Simulation summary

[r2SCAN] TbRh₂Si₂ [I4/mmm]: spectral extent of optical hyperbolicity = 0.00 eV, mean interband ε″ (800–2500 nm) = 32
[r2SCAN] SrPd₂SiAs [I4mm]: spectral extent of optical hyperbolicity = 0.00 eV, mean interband ε″ (800–2500 nm) = 20
[r2SCAN] Sc₂RuPt [P4/mmm]: spectral extent of optical hyperbolicity = 0.00 eV, mean interband ε″ (800–2500 nm) = 47
[r2SCAN] BaCa₃Al₈ [R3m]: spectral extent of optical hyperbolicity = 0.00 eV, mean interband ε″ (800–2500 nm) = 38
[r2SCAN] Zr₃Cu₃Zn₈ [Immm]: spectral extent of optical hyperbolicity = 0.00 eV, mean interband ε″ (800–2500 nm) = 42
[r2SCAN] Zn₂Ga₂Al₃ [P1̄]: spectral extent of optical hyperbolicity = 0.00 eV, mean interband ε″ (800–2500 nm) = 63
[r²SCAN+rVV10] Y2InS [R3m]: spectral extent of optical hyperbolicity = 0.00 eV, mean interband ε″ (800–2500 nm) = 24
[r2SCAN] Pd₈SnAs₂ [C2/m]: spectral extent of optical hyperbolicity = 0.00 eV, mean interband ε″ (800–2500 nm) = 35
[r2SCAN] Zn₅Ga [Cmmm]: spectral extent of optical hyperbolicity = 0.00 eV, mean interband ε″ (800–2500 nm) = 36
[r2SCAN] LaCu2Al2 [I4/mmm]: spectral extent of optical hyperbolicity = 0.00 eV, mean interband ε″ (800–2500 nm) = 30
[r2SCAN] Hf2Zn2Sn [Cmmm]: spectral extent of optical hyperbolicity = 0.00 eV, mean interband ε″ (800–2500 nm) = 34
[r2SCAN] SrMg₅Ag₂ [Immm]: spectral extent of optical hyperbolicity = 0.00 eV, mean interband ε″ (800–2500 nm) = 37